First-principles data

compound	symmetry	functional	remark	result
NbIrCo4	F-43m	HSEsol	-	theoretical Eg 0.00 eV
WMo	Cmme	r2SCAN meta-GGA	-	reflectance at a wavelength of 450 nm 57 %; reflectance at a wavelength of 550 nm 57 %; reflectance at a wavelength of 633 nm 58 %; reflectance at a wavelength of 650 nm 57 %
tetragonal barium aluminum gallium telluride (BaAlGaTe4)	P-42m	DFT (PBEsol)	-	softest optical mode frequency at q = 0 (negative if unstable) 27.95 cm^-1
tetragonal La4ScMg3 intermetallic	P4/mmm	r2SCAN meta-GGA	-	compression modulus 35 GPa
trigonal indium chromium uranium oxide (InCrUO6)	P-31c	r2SCAN+U	-	ΔEf -2.56 eV atom⁻¹
tetragonal Ni3ZnAl2 intermetallic	P4/mmm	r2SCAN meta-GGA	-	nearest-neighbour Ni–Al distance 2.45 Å; nearest-neighbour Ni–Zn distance 2.50 Å
amorphous Ta48Te52 oxide	-	r2SCAN+rVV10	a learned potential made the glass	density (d) 6.457 g/cc; elastic modulus 70.041 GPa; cation coordination number (mean) 4.837; average bond length d_avg 1.959 Å; formation energy -2.096 eV atom⁻¹
tetragonal Ag2Cs3Br2Cl3	I4/mmm	r2SCAN+rVV10	-	nearest-neighbour Ag–Cl distance 2.50 Å; nearest-neighbour Ag–Br distance 2.77 Å; nearest-neighbour Cs–Cl distance 3.28 Å
hexagonal magnesium iridium platinum germanide (Mg4IrPtGe2)	P-6m2	r2SCAN meta-GGA	-	n(Ge 4p) per atom summed over filled states 3.5; occupied Ge 4p band center relative to the Fermi level -3.83 eV
rhombohedral Y2Au4Al intermetallic	R-3m	r2SCAN meta-GGA	-	width of the hyperbolic frequency range 0.00 eV; ⟨ε2^inter⟩ (800–2500 nm) 40
rhombohedral cesium copper zirconium fluoride (Cs2Cu3ZrF12)	R-3m	r2SCAN meta-GGA	-	E_above_hull 3 meV per atom; cohesion energy 4.39 eV atom⁻¹; theoretical density 4.26 g/cc
tetragonal zirconium vanadium silicide (Zr2VSi2)	P4/mbm	r2SCAN meta-GGA	-	elastic stiffness constant C11 245 GPa; elastic stiffness constant C12 98.7 GPa; elastic stiffness constant C13 96.0 GPa; elastic stiffness constant C33 230 GPa; elastic stiffness constant C44 137 GPa; elastic stiffness constant C66 99.3 GPa